## Nb3Se5Cl7 (space group P2_1/m, monoclinic)
PBEsol results
volume of the conventional unit cell: 777.0 Å³
number of atoms in the cell: 30

## thorium titanate (ThTi2O6) (space group C2/m, monoclinic)
r2SCAN results
volume of the conventional unit cell: 232.0 Å³
number of atoms in the cell: 18
volume per atom: 12.89 Å³

## cobalt diselenide (CoSe2) (space group Fd-3m, cubic)
PBEsol results
cell volume V (Z = 16): 871.9 Å³

## CuHf2P3 (space group P-4m2, tetragonal)
PET-OMat-S (machine-learned potential) results
cell volume V: 99.75 Å³
number of formula units Z: 1

## NbRe2S4Se2 (space group P3m1)
rev-vdW-DF2 results
unit cell volume (Z = 1): 179.6 Å³

## Li2Al2CO2 (space group R-3m)
r2SCAN results
cell volume (hexagonal axes, 21 atoms): 208.9 Å³

## Ba3SrSe3Te (space group Pmmm)
r2SCAN results
unit cell volume (8 atoms): 296.7 Å³

## CsRbSn2Cl6 (space group P4/mmm, tetragonal)
SevenNet-0+D3(BJ) (machine-learned potential) results
unit cell volume (10 atoms): 340.0 Å³

## Ga4Se3Te3 (space group Cm, monoclinic)
PET-OMAD-S (machine-learned potential) results
unit cell volume (20 atoms): 552.6 Å³

## InCoF4 (space group P-43m)
LAK results
volume of the unit cell (Z = 1): 103.8 Å³

## SnSeO5 (space group C2/c)
WC results
unit cell volume: 407.0 Å³
number of formula units Z: 4

## Na2MgSiS4 (space group I-42m)
PBEsol results
conventional cell volume: 314.7 Å³
number of formula units Z: 2

## Mg3Zn3S5Se (space group P1, triclinic)
SevenNet-l3i5 (machine-learned potential) results
cell volume (12 atoms): 267.1 Å³

## TlNbSe3 (space group P6_3mc, hexagonal)
r²SCAN+rVV10 results
conventional cell volume: 268.6 Å³
number of formula units Z: 2
volume per atom: 26.86 Å³

## BeHgCuS3 (space group Imm2, orthorhombic)
r2SCAN results
cell volume V (Z = 2): 224.3 Å³

## Ir4Cu3Pd (space group C222, orthorhombic)
PET-OMat-S (machine-learned potential) results
cell volume V (Z = 2): 219.3 Å³
volume per atom: 13.71 Å³